Within r2SCAN meta-GGA, an O_{N}-Ca_{Al} pair in AlN is found to have a complex binding energy (Ca_{Al}⁰ + O_{N}⁺ ⇌ (Ca_{Al}-O_{N})⁺, positive = bound) of 0.92 eV and a complex binding energy (Ca_{Al}⁻ + O_{N}⁺ ⇌ (Ca_{Al}-O_{N})⁰, positive = bound) of 1.45 eV. A Cᵢ-Pt_{Si} pair in Si was studied in HSE06 hybrid DFT (remark: Pt_Si–C_i(0) can rearrange into a lower defect; the host may rearrange around Pt_Si–C_i(0); Pt_Si–C_i can rearrange into a lower defect), where its complex binding energy (Pt_{Si}⁰ + Cᵢ⁰ ⇌ (Pt_{Si}-Cᵢ)⁰, positive = bound) equals 1.63 eV. Within HSE06 hybrid DFT, a V_{N}-Mg_{B} pair in c-BN (remark: v_N can rearrange into a lower defect) is found to have a complex binding energy (E_F at the VBM, positive = bound) of 3.18 eV, a complex binding energy (E_F at midgap, positive = bound) of 3.30 eV, a complex binding energy (E_F at the CBM, positive = bound) of 2.37 eV and a complex binding energy (neutral pair from neutral constituents, positive = bound) of 7.34 eV. An Oᵢ-Si_{Zr} pair in monoclinic ZrO₂ was studied in HSE06 hybrid DFT, where its complex binding energy (E_F at midgap, positive = bound) equals 0.80 eV and its complex binding energy (neutral pair from neutral constituents, positive = bound) equals 0.63 eV. A N_{O}-B_{Si} pair in tetragonal HfSiO₄ [I4₁/amd] was studied in r2SCAN meta-GGA (remark: B_Si–N_O(+1) has rearranged away from the named sites), where its complex binding energy (B_{Si}⁰ + N_{O}⁺ ⇌ (B_{Si}-N_{O})⁺, positive = bound) equals 2.52 eV. Within r2SCAN meta-GGA, Li on Ga's site next to Li on Ga's site in wurtzite GaN [P63mc] is found to have a complex binding energy (Li_{Ga}²⁻ + Li_{Ga}⁻ ⇌ (Li_{Ga}-Li_{Ga})³⁻, positive = bound) of -0.38 eV. Within HSE06 hybrid DFT, a Se_{As}-As_{Ga} pair in GaAs is found to have a complex binding energy (E_F at the VBM, positive = bound) of -0.71 eV, a complex binding energy (E_F at midgap, positive = bound) of 0.45 eV, a complex binding energy (E_F at the CBM, positive = bound) of 0.63 eV and a complex binding energy (neutral pair from neutral constituents, positive = bound) of 0.63 eV. Within PBE0, a V_{Si}-Hf_{Si} pair in alpha-quartz SiO₂ (remark: Hf_Si–v_Si can rearrange into a lower defect) is found to have a complex binding energy (Hf_{Si}⁰ + V_{Si}⁰ ⇌ (Hf_{Si}-V_{Si})⁰, positive = bound) of 2.41 eV. Within PBE0, an Y_{Zr}-Mg_{Hf} pair in ZrHfO₄ [Pc] (ordered arrangement of the alloy atoms) is found to have a complex binding energy (Mg_{Hf}²⁻ + Y_{Zr}⁻ ⇌ (Mg_{Hf}-Y_{Zr})³⁻, positive = bound) of -0.24 eV. A V_{Hf}-Zr_{Hf} pair in ferroelectric orthorhombic HfO₂ was studied in r2SCAN meta-GGA (remark: Zr_Hf–v_Hf(-4) may not be converged; Zr_Hf–v_Hf can rearrange into a lower defect; v_Hf(-4) may not be converged; v_Hf can rearrange into a lower defect), where its complex binding energy (Zr_{Hf}⁰ + V_{Hf}⁴⁻ ⇌ (Zr_{Hf}-V_{Hf})⁴⁻, positive = bound) equals 0.11 eV. Sr on La's site next to Sr on La's site in rhombohedral LaAlO3 [R-3c] was studied in HSE06 hybrid DFT, where its complex binding energy (neutral pair from neutral constituents, positive = bound) equals 0.29 eV. A La_{Al}-Ge_{Al} pair in alpha-Al₂O₃ was studied in HSE06 hybrid DFT (remark: some electrons of Ge_Al–La_Al(-3) may be the host's own; some electrons of Ge_Al(-3) may be the host's own), where its complex binding energy (Ge_{Al}³⁻ + La_{Al}⁰ ⇌ (Ge_{Al}-La_{Al})³⁻, positive = bound) equals 0.94 eV. A S_{C}-O_{C} pair in 4H-SiC [P6₃mc] was studied in r2SCAN meta-GGA, where its complex binding energy (O_{C}⁰ + S_{C}²⁺ ⇌ (O_{C}-S_{C})²⁺, positive = bound) equals 1.14 eV, its complex binding energy (O_{C}⁰ + S_{C}⁺ ⇌ (O_{C}-S_{C})⁺, positive = bound) equals 0.98 eV and its complex binding energy (O_{C}⁰ + S_{C}⁰ ⇌ (O_{C}-S_{C})⁰, positive = bound) equals 0.86 eV. Within r2SCAN meta-GGA, a S_{As}-Be_{Ga} pair in CuAu-I ordered GaInAs₂ [P4̄m2] (ordered arrangement of the alloy atoms) is found to have a complex binding energy (Be_{Ga}⁻ + S_{As}⁺ ⇌ (Be_{Ga}-S_{As})⁰, positive = bound) of 0.40 eV. Si on Sb's site next to a vacancy of Ga in zinc-blende GaSb [F-43m] was studied in HSE06 hybrid DFT (remark: Si_Sb–v_Ga can rearrange into a lower defect), where its complex binding energy (E_F at the VBM, positive = bound) equals -0.05 eV, its complex binding energy (E_F at midgap, positive = bound) equals -0.40 eV, its complex binding energy (E_F at the CBM, positive = bound) equals -0.98 eV and its complex binding energy (neutral pair from neutral constituents, positive = bound) equals -0.05 eV. Al on Si's site next to Si on N's site in beta-Si3N4 [P63/m] was studied in HSE06 hybrid DFT, where its complex binding energy (E_F at midgap, positive = bound) equals -0.04 eV, its complex binding energy (E_F at the CBM, positive = bound) equals -1.01 eV and its complex binding energy (neutral pair from neutral constituents, positive = bound) equals 3.04 eV. Within HSE06 hybrid DFT, a V_{Sn}-V_{Sn} pair in alpha-SnO (remark: v_Sn–v_Sn(-4) may not be converged) is found to have a complex binding energy (E_F at the CBM, positive = bound) of -0.45 eV. Within HSE06 hybrid DFT, a Mg_{Ti}-Al_{Ti} pair in anatase (TiO₂) (remark: the host may rearrange around Al_Ti–Mg_Ti(+1); a lower state of Al_Ti–Mg_Ti(+1) may be missing; the host may rearrange around Al_Ti(+1); the host may rearrange around Mg_Ti(+2)) is found to have a complex binding energy (Fermi level at the host's own trapped hole's level, positive = bound) of 1.40 eV. Cl on Se's site next to O on Se's site in 2H-WSe2 [P63/mmc] was studied in HSE06 hybrid DFT, where its complex binding energy (E_F at the VBM, positive = bound) equals 0.11 eV, its complex binding energy (E_F at midgap, positive = bound) equals 0.11 eV, its complex binding energy (E_F at the CBM, positive = bound) equals 0.21 eV and its complex binding energy (neutral pair from neutral constituents, positive = bound) equals 0.21 eV. Mg on Sc's site next to Mg on Sc's site in cubic Sc2O3 [Ia-3] was studied in r2SCAN meta-GGA, where its complex binding energy (Mg_{Sc}⁻ + Mg_{Sc}⁻ ⇌ (Mg_{Sc}-Mg_{Sc})²⁻, positive = bound) equals -0.35 eV. Within HSE06 hybrid DFT, S on O's site next to a vacancy of O in wurtzite ZnO [P63mc] is found to have a complex binding energy (E_F at midgap, positive = bound) of 0.13 eV, a complex binding energy (E_F at the CBM, positive = bound) of 0.10 eV and a complex binding energy (neutral pair from neutral constituents, positive = bound) of 0.10 eV. Within r2SCAN meta-GGA, C on P's site next to a vacancy of In in zinc-blende InP [F-43m] (remark: C_P–v_In can rearrange into a lower defect; v_In can rearrange into a lower defect) is found to have a complex binding energy (C_{P}⁻ + V_{In}²⁻ ⇌ (C_{P}-V_{In})³⁻, positive = bound) of -0.28 eV. A Fᵢ-V_{Ca} pair in fluorite CaF₂ was studied in r2SCAN meta-GGA (remark: v_Ca–F_i(-3) may not be converged), where its complex binding energy (V_{Ca}²⁻ + Fᵢ⁻ ⇌ (V_{Ca}-Fᵢ)³⁻, positive = bound) equals -0.79 eV. A V_{Cd}-V_{Cd} pair in CdTe was studied in r2SCAN meta-GGA (remark: v_Cd–v_Cd(0) can rearrange into a lower defect; the host may rearrange around v_Cd–v_Cd(0); v_Cd–v_Cd can rearrange into a lower defect), where its complex binding energy (V_{Cd}⁰ + V_{Cd}⁰ ⇌ (V_{Cd}-V_{Cd})⁰, positive = bound) equals 1.05 eV.